Compound  Symmetry  Functional  Result
As1 Ca3 Se1  P3m1  r²SCAN  volume of the unit cell (5 atoms) 164.8 Å³
MgAl3B2  P3m1  r²SCAN  volume of the unit cell (Z = 2) 158.4 Å³
Bi1 Ca3 O8 P1  R3m  SevenNet-0 (machine-learned potential)  volume of the unit cell (hexagonal axes) 556.4 Å³; number of atoms in the cell 39; volume per atom 14.27 Å³
RhBr3  C2/m  PET-MAD-S 1.6+D3(BJ) (machine-learned potential)  volume of the unit cell 416.7 Å³; number of atoms in the cell 16
Cu5 Ni3  Cmmm  EAM (force field)  volume of the unit cell 183.7 Å³; number of atoms in the cell 16; volume per atom 11.48 Å³
Ni2 O5 Y2  P4$_{2}$/m  r²SCAN  volume of the unit cell (Z = 2) 204.8 Å³; volume per atom 11.38 Å³
H1 Na2 P1  Cmcm  r²SCAN  volume of the unit cell 321.6 Å³; number of formula units Z 4
Li2HgBr2I2  P1  PET-OMat-S (machine-learned potential)  volume of the unit cell (Z = 1) 244.2 Å³
Ni1 Pt1 Si2  P2$_{1}$/m  GGA-PBEsol  volume of the unit cell 107.1 Å³; number of atoms in the cell 8
As1 La2 Ni2 Si1  P-6m2  GGA-PBEsol  volume of the unit cell (6 atoms) 119.6 Å³
Cd1 Ge1 K2 S4  C2  PET-OMAD-S+D3(BJ) (machine-learned potential)  volume of the unit cell 392.4 Å³; number of atoms in the cell 16
pyrochlore Lu$_{2}$V$_{2}$O$_{7}$  -  r²SCAN  volume of the unit cell (Z = 8) 969.8 Å³
Ag4AsI  I4/mmm  GGA-PBE  volume of the unit cell (Z = 2) 286.5 Å³
C4 Ti3 W1  Pm-3m  GGA-PBE  volume of the unit cell 81.44 Å³; number of atoms in the cell 8
3R-copper indium oxide  -  HSEsol  volume of the unit cell (hexagonal axes, 12 atoms) 160.0 Å³
Hg1 Mg1 Se2  P3m1  PET-MAD-S 1.6 (machine-learned potential)  volume of the unit cell (4 atoms) 112.3 Å³